r2SCAN predicts that chalcopyrite AgGaSe2 has a density of 5.60 g/cm^3, a decomposition energy ΔEd (compound minus competing phases) of -39 meV per atom and an E_coh of 3.23 eV atom⁻¹. As measured, it has a density of 5.84 g/cm³ (chalcopyrite, X-ray) and a cohesive energy of 3.651 eV per atom (mass spectrometry).
r2SCAN gives ScS in P63/mmc a density of 3.54 g/cm^3, a decomposition energy ΔEd (compound minus competing phases) of 60 meV per atom, an E_coh of 5.54 eV atom⁻¹ and a DOS at EF of 0.54 per eV per atom. In the lab, ScS (NaCl type, Fm-3m) shows a density of 3.66 g/cm³ (298 K).
r²SCAN+U gives Cu9Ta10F60 in P-1, triclinic a density of 5.20 g/cm^3, a decomposition energy ΔEd (compound minus competing phases) of 20 meV per atom and a DOS at EF of 0.25 per eV per atom.
r²SCAN+rVV10 predicts that Dy(H2PO2)3 in C2/m, monoclinic has a density of 2.99 g/cm^3.
r2SCAN gives AuGe2O3(BO3) in Pnna a density of 4.68 g/cm^3, a decomposition energy ΔEd (compound minus competing phases) of 122 meV per atom and an E_coh of 5.06 eV atom⁻¹.
r2SCAN gives Y7Co2S2 in Imm2, orthorhombic a density of 5.08 g/cm^3.
r2SCAN gives LiNdCu2O4 in P4/mmm, tetragonal a density of 5.71 g/cm^3.
r²SCAN+rVV10 gives Zr0.54Al0.23Sc0.23O1.77 glass (remark: a learned potential made the glass) a density of 4.78 g/cm^3.
r2SCAN gives Y15MoPt16P16 in Fmm2, orthorhombic a density of 9.30 g/cm^3, a decomposition energy ΔEd (compound minus competing phases) of 38 meV per atom, an E_coh of 5.85 eV atom⁻¹ and a DOS at EF of 0.35 per eV per atom.
r2SCAN gives α-ZnP2 a density of 3.59 g/cm^3, a decomposition energy ΔEd (compound minus competing phases) of -122 meV per atom and an E_coh of 3.08 eV atom⁻¹. In the lab, it shows a density of 3.51 g/cm³ (tetragonal).
r2SCAN predicts that Ca2GeAl in Cmcm has a density of 3.148 g/cm^3, an average distance from each atom to its closest neighbor of 2.914 Å, an a of 9.029 Å, a lattice constant b of 7.725 Å, a c-axis lattice parameter of 5.439 Å and a mean bond length between the Ge site and its 2 nearest neighbours of 2.763 Å.
r2SCAN predicts that CaAu2Ge2 in I4/mmm, tetragonal has a density of 9.41 g/cm^3. Experiment gives it a density of 9.58 g/cm³ (ThCr2Si2 type, X-ray density, X-ray diffraction).
r2SCAN predicts that ordered Mo2Si0.25Ge0.75 in P422, tetragonal has a density of 9.306 g/cm^3, an average distance from each atom to its closest neighbor of 2.547 Å, an a of 6.005 Å, a c-axis lattice parameter of 5.016 Å, a mean nearest-neighbour (NN) distance of silicon for a coordination number of 10 of 2.565 Å and a mean nearest-neighbour (NN) distance of germanium for a coordination number of 10 of 2.592 Å.
r2SCAN predicts that AgGaSe2O8 in C2/m, monoclinic has a density of 4.820 g/cm^3, an average distance from each atom to its closest neighbor of 1.732 Å, an a of 8.142 Å, a lattice constant b of 5.402 Å, a conventional unit cell angle β of 92.48 ° and a mean bond length between the Ga site and its 6 nearest neighbours of 1.970 Å.
r²SCAN+rVV10 gives S0.52Ge0.28Se0.2 glass (remark: a learned potential made the glass) a density of 3.051 g/cm^3, a Young modulus of 14.322 GPa, an average coordination number of 2.560, a bond length (mean) of 2.259 Å and an energy of formation of -0.218 eV atom⁻¹.
r²SCAN+rVV10 gives NbPdS3 in Pm a density of 5.23 g/cm^3, a decomposition energy ΔEd (compound minus competing phases) of 27 meV per atom, an E_coh of 5.00 eV atom⁻¹ and a DOS at EF of 0.15 per eV per atom.